Simulation summary

With r2SCAN, we obtain for orthorhombic ThTcSi in Pnma, No. 62 a conventional cell volume of 234.2 Å³ and a number of atoms in the cell of 12. Calculations on tetragonal Ca2SnO2 in P4/nmm, No. 129 with r2SCAN+rVV10 yield a conventional cell volume of 169.0 Å³, a number of atoms in the cell of 10 and a volume per atom of 16.90 Å³. With PET-OMAD-S (machine-learned potential), we obtain for cubic palladium ditelluride in Pa-3, No. 205 a conventional cell volume of 285.8 Å³ and a number of atoms in the cell of 12. Calculations on SnPtS4 in P2/m with PET-OMat-S+D3(BJ) (machine-learned potential) yield a conventional cell volume of 119.1 Å³, a number of atoms in the cell of 6 and a volume per atom of 19.85 Å³. Calculations on Rb3ErF6 in Fm-3m with r2SCAN+rVV10 yield a conventional cell volume (40 atoms) of 844.0 Å³. Calculations on cesium tin(IV) iodide double perovskite with PBE yield a conventional cell volume of 1748 Å³ and a number of atoms in the cell of 36. With non-SCC DFTB (tight binding), we obtain for cubic silica in Ia-3d, No. 230 a conventional cell volume of 2362 Å³, a number of atoms in the cell of 144 and a volume per atom of 16.41 Å³. With PBE+D3(BJ), we obtain for rhombohedral AuAlCl4 in R-3m, No. 166 a conventional cell volume (hexagonal axes) of 382.5 Å³ and a number of formula units Z of 3. Calculations on rutile hafnium oxide in P42/mnm, No. 136 with HSE06 yield a conventional cell volume of 75.48 Å³ and a number of atoms in the cell of 6. With r2SCAN, we obtain for BeCd3Te3Se in R3m a conventional cell volume (hexagonal axes) of 722.2 Å³ and a number of atoms in the cell of 24. Calculations on γ-palladium(II) chloride with optB86b-vdW yield a conventional cell volume of 131.9 Å³ and a number of atoms in the cell of 6. Calculations on hexagonal MoRuP2 in P63/mmc, No. 194 with r2SCAN yield a conventional cell volume (8 atoms) of 114.1 Å³ and a volume per atom of 14.26 Å³. Calculations on NbVO5 in Pna21 with r2SCAN yield a conventional cell volume of 459.5 Å³ and a number of atoms in the cell of 28. With HSE06, we obtain for orthorhombic Na2ZnTiO4 in C2221, No. 20 a conventional cell volume (32 atoms) of 455.0 Å³. With PET-OMAD-S (machine-learned potential), we obtain for monoclinic RuCo2NiSi8 in Cm, No. 8 a conventional cell volume of 315.9 Å³ and a number of atoms in the cell of 24. With MACE-MPA-0 (machine-learned potential), we obtain for orthorhombic La2Mn5B4 in Fmmm, No. 69 a conventional cell volume (Z = 4) of 571.8 Å³ and a volume per atom of 13.00 Å³.